{"compound": "tetragonal Ti3ZnAl2", "space_group": "P4/mmm", "method": "HSE06", "volume of the conventional unit cell [Å³]": 95.03, "number of atoms in the cell": 6, "volume per atom [Å³]": 15.84}
{"compound": "cubic MnBiO3", "space_group": "Pm-3m", "method": "LDA", "volume of the conventional unit cell [Å³]": 56.18, "number of atoms in the cell": 5}
{"compound": "cubic Ni4CuSe8", "space_group": "F-43m", "method": "r2SCAN", "remark": "doubtful: the cells may be in different spin or electronic states, so their differences needn't come from the stated change", "volume of the conventional unit cell [Å³]": 994.6, "number of formula units Z": 4}
{"compound": "monoclinic Mo2CoS4", "space_group": "C2/m", "method": "PET-OMat-S (machine-learned potential)", "volume of the conventional unit cell (Z = 2) [Å³]": 213.8, "volume per atom [Å³]": 15.27}
{"compound": "orthorhombic Cd2AlNO2", "space_group": "Cmc2_1", "method": "PBE0", "volume of the conventional unit cell (Z = 4) [Å³]": 333.6, "volume per atom [Å³]": 13.90}
{"compound": "TiSn3S4Se4", "space_group": "Cm", "method": "PET-OMAD-S (machine-learned potential)", "volume of the conventional unit cell (Z = 2) [Å³]": 569.1}
{"compound": "Ru5Pt2", "space_group": "Immm", "method": "PBEsol", "volume of the conventional unit cell (14 atoms) [Å³]": 193.5}
{"compound": "orthorhombic Al3SbTe2", "space_group": "Immm", "method": "r2SCAN", "volume of the conventional unit cell [Å³]": 292.3, "number of formula units Z": 2}
{"compound": "hexagonal MgCoMn3O8", "space_group": "P6_3mc", "method": "BEEF-vdW", "remark": "not the ground state", "volume of the conventional unit cell [Å³]": 274.0, "number of atoms in the cell": 26}
{"compound": "orthorhombic Cd2MnOF4", "space_group": "Cmcm", "method": "PBE+U", "volume of the conventional unit cell [Å³]": 533.8, "number of formula units Z": 4}
{"compound": "calcite-type zinc carbonate", "method": "MACE-MPA-0 (machine-learned potential)", "volume of the conventional unit cell (hexagonal axes, 30 atoms) [Å³]": 296.2}
{"compound": "monoclinic Cu2TaO4", "space_group": "P2_1/c", "method": "r2SCAN", "volume of the conventional unit cell (Z = 4) [Å³]": 380.0}
{"compound": "Zr5Bi", "space_group": "Cmmm", "method": "PET-MAD-S 1.6 (machine-learned potential)", "volume of the conventional unit cell [Å³]": 278.5, "number of atoms in the cell": 12}
{"compound": "HfZr3Pt4Pd8", "space_group": "I4/mmm", "method": "r2SCAN", "volume of the conventional unit cell [Å³]": 512.6, "number of formula units Z": 2, "volume per atom [Å³]": 16.02}
{"compound": "VH2P3O10", "space_group": "P21/c", "method": "r²SCAN+U", "volume of the conventional unit cell (64 atoms) [Å³]": 747.5}
{"compound": "rhombohedral In2AlGaS6", "space_group": "R3", "method": "PBE", "volume of the conventional unit cell (hexagonal axes) [Å³]": 610.0, "number of atoms in the cell": 30}